DFT results

orthorhombic intermetallic YMgCo2Ni2 [No. 44] / r²SCAN / saturation magnetic polarisation Js: 0.46 T / electron spin polarisation at εF: -14 %
P3121 BaZnO2(0001) on C2/m As2Te3(100) / r2SCAN+rVV10 with HSE06 band edges / VBO (BaZnO2 − As2Te3): -1.77 eV / CBO (BaZnO2 − As2Te3): 1.55 eV
Sr4AlP4 [P42/nmc] / r2SCAN+rVV10 (remark: metallic, and in good metals electrons carry most of the heat) / B/G: 1.96 / compressional wave velocity: 5.04 km/s / shear-wave speed cs: 2.78 km/s / Debye sound velocity vD: 3.09 km/s / TD: 306 K / κph,min: 0.65 W m⁻¹ K⁻¹
orthorhombic yttrium indium oxide (Y3InO) [No. 40], (011) slab, Y-terminated, with In beneath / r2SCAN+rVV10 / mean specific surface energy: 1.21 J m⁻² / average of the principal surface stresses (mean of both faces, tension positive): 0.6 N/m